DFT results

Sn₂PbSi (space group I4̄2d, no. 122) by PET-OMat-S (machine-learned potential) => volume of the conventional unit cell (16 atoms) 535.2 Å³